DFT results

| crystal | space group | method | result |
|---|---|---|---|
| NbPt4Be3 | P4/mmm, No. 123 | r²SCAN | intraband plasma frequency 5.54 eV; √⟨v_F²⟩ 7.59 ×10⁵ m/s; ρ_0λ product 13.8 ×10⁻¹⁶ Ω m²; min. plasma freq. 4.95 eV; largest principal plasma frequency 5.81 eV; resistivity–mean free path product along the best axis 12.0 ×10⁻¹⁶ Ω m² |
| LaPd2GaGe | P4/nmm, No. 129 | r²SCAN | intraband plasma frequency 4.67 eV; √⟨v_F²⟩ 5.00 ×10⁵ m/s; ρ_0λ product 12.0 ×10⁻¹⁶ Ω m²; min. plasma freq. 3.95 eV; largest principal plasma frequency 4.99 eV; resistivity–mean free path product along the best axis 10.3 ×10⁻¹⁶ Ω m² |
| Sc3Ru2Pd | P4/mmm | r²SCAN | intraband plasma frequency 4.77 eV; √⟨v_F²⟩ 6.16 ×10⁵ m/s; ρ_0λ product 14.3 ×10⁻¹⁶ Ω m²; min. plasma freq. 4.66 eV; largest principal plasma frequency 4.98 eV; resistivity–mean free path product along the best axis 14.2 ×10⁻¹⁶ Ω m² |
| BaCuSn2 | Cmcm, No. 63 | r²SCAN | intraband plasma frequency 3.86 eV; √⟨v_F²⟩ 7.19 ×10⁵ m/s; ρ_0λ product 24.4 ×10⁻¹⁶ Ω m²; min. plasma freq. 1.71 eV; largest principal plasma frequency 5.17 eV; resistivity–mean free path product along the best axis 13.6 ×10⁻¹⁶ Ω m² |
| TiMoBi | Cmcm | r2SCAN+rVV10 | intraband plasma frequency 3.42 eV; √⟨v_F²⟩ 3.15 ×10⁵ m/s; ρ_0λ product 15.3 ×10⁻¹⁶ Ω m²; min. plasma freq. 0.89 eV; largest principal plasma frequency 4.16 eV; resistivity–mean free path product along the best axis 10.4 ×10⁻¹⁶ Ω m² |
| Sc4NSe2S | P2/m | r²SCAN | intraband plasma frequency 2.93 eV; √⟨v_F²⟩ 3.81 ×10⁵ m/s; ρ_0λ product 23.4 ×10⁻¹⁶ Ω m²; min. plasma freq. 1.87 eV; largest principal plasma frequency 3.34 eV; resistivity–mean free path product along the best axis 18.0 ×10⁻¹⁶ Ω m² |
| BaAuAl | P213 | r²SCAN | intraband plasma frequency 1.92 eV; √⟨v_F²⟩ 4.30 ×10⁵ m/s; ρ_0λ product 58.7 ×10⁻¹⁶ Ω m² |
| Zr2NiP | Amm2 | r²SCAN | intraband plasma frequency 3.24 eV; √⟨v_F²⟩ 3.13 ×10⁵ m/s; ρ_0λ product 15.1 ×10⁻¹⁶ Ω m²; min. plasma freq. 2.50 eV; largest principal plasma frequency 4.00 eV; resistivity–mean free path product along the best axis 10.3 ×10⁻¹⁶ Ω m² |
| BaYRh4 | F-43m | r²SCAN | intraband plasma frequency 4.33 eV; √⟨v_F²⟩ 4.49 ×10⁵ m/s; ρ_0λ product 12.6 ×10⁻¹⁶ Ω m² |
| Y2NiGe6 | Cmmm, No. 65 | r²SCAN | intraband plasma frequency 4.76 eV; √⟨v_F²⟩ 7.29 ×10⁵ m/s; ρ_0λ product 17.5 ×10⁻¹⁶ Ω m²; min. plasma freq. 2.22 eV; largest principal plasma frequency 5.95 eV; resistivity–mean free path product along the best axis 11.5 ×10⁻¹⁶ Ω m² |
| Ba2AgAuZn | P21/m | r²SCAN | intraband plasma frequency 2.43 eV; √⟨v_F²⟩ 3.56 ×10⁵ m/s; ρ_0λ product 32.2 ×10⁻¹⁶ Ω m²; min. plasma freq. 1.87 eV; largest principal plasma frequency 2.99 eV; resistivity–mean free path product along the best axis 23.3 ×10⁻¹⁶ Ω m² |
| Ni2Rh2Ir | R-3m | r²SCAN | intraband plasma frequency 6.23 eV; √⟨v_F²⟩ 3.94 ×10⁵ m/s; ρ_0λ product 5.65 ×10⁻¹⁶ Ω m²; min. plasma freq. 4.79 eV; largest principal plasma frequency 6.83 eV; resistivity–mean free path product along the best axis 4.65 ×10⁻¹⁶ Ω m² |
| ScZrCS | P-3m1, No. 164 | r²SCAN | intraband plasma frequency 2.72 eV; √⟨v_F²⟩ 4.42 ×10⁵ m/s; ρ_0λ product 31.9 ×10⁻¹⁶ Ω m²; min. plasma freq. 0.75 eV; largest principal plasma frequency 3.29 eV; resistivity–mean free path product along the best axis 22.0 ×10⁻¹⁶ Ω m² |
| NiPtZn6 | Fmmm, No. 69 | r²SCAN | intraband plasma frequency 7.26 eV; √⟨v_F²⟩ 9.55 ×10⁵ m/s; ρ_0λ product 9.51 ×10⁻¹⁶ Ω m²; min. plasma freq. 6.51 eV; largest principal plasma frequency 8.00 eV; resistivity–mean free path product along the best axis 8.17 ×10⁻¹⁶ Ω m² |
| Fr2RbZnF6 | Fm-3m, No. 225 | r²SCAN | intraband plasma frequency 1.03 eV; √⟨v_F²⟩ 1.05 ×10⁵ m/s; ρ_0λ product 50.1 ×10⁻¹⁶ Ω m²; transport spin polarization -100 % |
| LaAu2AlSi | P4/nmm | r²SCAN | intraband plasma frequency 4.92 eV; √⟨v_F²⟩ 7.13 ×10⁵ m/s; ρ_0λ product 16.0 ×10⁻¹⁶ Ω m²; min. plasma freq. 4.52 eV; largest principal plasma frequency 5.11 eV; resistivity–mean free path product along the best axis 14.7 ×10⁻¹⁶ Ω m² |
| AgAuSe2 | C2/m, No. 12 | r²SCAN | intraband plasma frequency 1.71 eV; √⟨v_F²⟩ 4.28 ×10⁵ m/s; ρ_0λ product 79.5 ×10⁻¹⁶ Ω m²; min. plasma freq. 0.95 eV; largest principal plasma frequency 2.06 eV; resistivity–mean free path product along the best axis 58.2 ×10⁻¹⁶ Ω m² |
| Ag3Zn2Al2 | P-1, No. 2 | r²SCAN | intraband plasma frequency 7.24 eV; √⟨v_F²⟩ 10.9 ×10⁵ m/s; ρ_0λ product 10.8 ×10⁻¹⁶ Ω m²; min. plasma freq. 6.48 eV; largest principal plasma frequency 7.62 eV; resistivity–mean free path product along the best axis 9.61 ×10⁻¹⁶ Ω m² |
| Sr2PdPt4Ga3 | P-4m2 | r²SCAN | intraband plasma frequency 3.25 eV; √⟨v_F²⟩ 4.39 ×10⁵ m/s; ρ_0λ product 21.3 ×10⁻¹⁶ Ω m²; min. plasma freq. 3.11 eV; largest principal plasma frequency 3.31 eV; resistivity–mean free path product along the best axis 20.4 ×10⁻¹⁶ Ω m² |
| Pd5Au2Al | I4/mmm, No. 139 | r²SCAN | intraband plasma frequency 4.16 eV; √⟨v_F²⟩ 3.40 ×10⁵ m/s; ρ_0λ product 15.4 ×10⁻¹⁶ Ω m²; min. plasma freq. 3.38 eV; largest principal plasma frequency 4.50 eV; resistivity–mean free path product along the best axis 13.1 ×10⁻¹⁶ Ω m² |
| SrAg5Sn7 | Imm2, No. 44 | r²SCAN | intraband plasma frequency 4.03 eV; √⟨v_F²⟩ 6.42 ×10⁵ m/s; ρ_0λ product 21.0 ×10⁻¹⁶ Ω m²; min. plasma freq. 3.94 eV; largest principal plasma frequency 4.18 eV; resistivity–mean free path product along the best axis 19.1 ×10⁻¹⁶ Ω m² |
| Mn3Fe | I4/mmm, No. 139 | r²SCAN | intraband plasma frequency 3.00 eV; √⟨v_F²⟩ 3.04 ×10⁵ m/s; ρ_0λ product 18.5 ×10⁻¹⁶ Ω m²; min. plasma freq. 2.52 eV; largest principal plasma frequency 3.22 eV; resistivity–mean free path product along the best axis 17.2 ×10⁻¹⁶ Ω m² |
| IrZn6 | Fm-3m, No. 225 | r²SCAN | intraband plasma frequency 4.41 eV; √⟨v_F²⟩ 6.17 ×10⁵ m/s; ρ_0λ product 16.6 ×10⁻¹⁶ Ω m² |
| YTh2B6C3 | P6/mmm, No. 191 | r²SCAN | intraband plasma frequency 4.48 eV; √⟨v_F²⟩ 6.47 ×10⁵ m/s; ρ_0λ product 16.5 ×10⁻¹⁶ Ω m²; min. plasma freq. 4.46 eV; largest principal plasma frequency 4.51 eV; resistivity–mean free path product along the best axis 15.9 ×10⁻¹⁶ Ω m² |
| ZnTi2Se4 | Fd-3m, No. 227 | r²SCAN | intraband plasma frequency 1.20 eV; √⟨v_F²⟩ 1.59 ×10⁵ m/s; ρ_0λ product 58.2 ×10⁻¹⁶ Ω m²; transport spin polarization 93 % |
| LiV2B6 | P6/mmm, No. 191 | r²SCAN | intraband plasma frequency 4.20 eV; √⟨v_F²⟩ 4.28 ×10⁵ m/s; ρ_0λ product 12.6 ×10⁻¹⁶ Ω m²; min. plasma freq. 2.96 eV; largest principal plasma frequency 4.70 eV; resistivity–mean free path product along the best axis 10.3 ×10⁻¹⁶ Ω m² |
| La2Fe3CoSi4 | P-4m2, No. 115 | r²SCAN | intraband plasma frequency 1.83 eV; √⟨v_F²⟩ 2.05 ×10⁵ m/s; ρ_0λ product 32.7 ×10⁻¹⁶ Ω m²; min. plasma freq. 1.81 eV; largest principal plasma frequency 1.86 eV; resistivity–mean free path product along the best axis 32.6 ×10⁻¹⁶ Ω m² |
| Ba2Bi3 | Pnna, No. 52 | r2SCAN+rVV10 | intraband plasma frequency 2.56 eV; √⟨v_F²⟩ 5.70 ×10⁵ m/s; ρ_0λ product 46.0 ×10⁻¹⁶ Ω m²; min. plasma freq. 1.15 eV; largest principal plasma frequency 3.05 eV; resistivity–mean free path product along the best axis 33.2 ×10⁻¹⁶ Ω m² |
| CaIrZnSi2 | I-4m2, No. 119 | r²SCAN | intraband plasma frequency 4.40 eV; √⟨v_F²⟩ 5.01 ×10⁵ m/s; ρ_0λ product 14.1 ×10⁻¹⁶ Ω m²; min. plasma freq. 3.97 eV; largest principal plasma frequency 4.60 eV; resistivity–mean free path product along the best axis 13.2 ×10⁻¹⁶ Ω m² |
| SrCaAg3 | Cmcm, No. 63 | r²SCAN | intraband plasma frequency 4.45 eV; √⟨v_F²⟩ 6.62 ×10⁵ m/s; ρ_0λ product 17.5 ×10⁻¹⁶ Ω m²; min. plasma freq. 3.86 eV; largest principal plasma frequency 5.10 eV; resistivity–mean free path product along the best axis 13.3 ×10⁻¹⁶ Ω m² |
| Sc6SnP2Se3 | C2/m, No. 12 | r²SCAN | intraband plasma frequency 3.30 eV; √⟨v_F²⟩ 4.72 ×10⁵ m/s; ρ_0λ product 23.0 ×10⁻¹⁶ Ω m²; min. plasma freq. 2.59 eV; largest principal plasma frequency 3.64 eV; resistivity–mean free path product along the best axis 18.7 ×10⁻¹⁶ Ω m² |
| HfCo5 | P6/mmm, No. 191 | r²SCAN | intraband plasma frequency 4.15 eV; √⟨v_F²⟩ 2.80 ×10⁵ m/s; ρ_0λ product 10.6 ×10⁻¹⁶ Ω m²; min. plasma freq. 3.88 eV; largest principal plasma frequency 4.63 eV; resistivity–mean free path product along the best axis 10.5 ×10⁻¹⁶ Ω m² |